cubic RbGeBr3 by r2SCAN with spin-orbit coupling → signed inversion gap at the r2SCAN level (positive if normal, negative if inverted) 0.30 eV
rock-salt BaO (Fm-3m, No. 225) by r2SCAN with spin-orbit coupling → signed inversion gap at the r2SCAN level (positive if normal, negative if inverted) 2.29 eV
NaPbP (P63/mmc) by r2SCAN with spin-orbit coupling → signed inversion gap at the r2SCAN level (positive if normal, negative if inverted) -1.19 eV
IrTlI6 (R-3m, No. 166) by r2SCAN with spin-orbit coupling → signed inversion gap at the r2SCAN level (positive if normal, negative if inverted) 0.39 eV
Sc4Ge2C (I4/mmm) by r2SCAN with spin-orbit coupling → signed inversion gap at the r2SCAN level (positive if normal, negative if inverted) -1.22 eV
Bi2SrTe4 (R-3m, No. 166) by r2SCAN with spin-orbit coupling → signed inversion gap at the r2SCAN level (positive if normal, negative if inverted) 0.01 eV
SrReO3 (Pm-3m), spins: c by r2SCAN with spin-orbit coupling → signed inversion gap at the r2SCAN level (positive if normal, negative if inverted) 1.42 eV
Hg2MgSe3 (P3m1, No. 156) by r2SCAN with spin-orbit coupling → signed inversion gap at the r2SCAN level (positive if normal, negative if inverted) 0.05 eV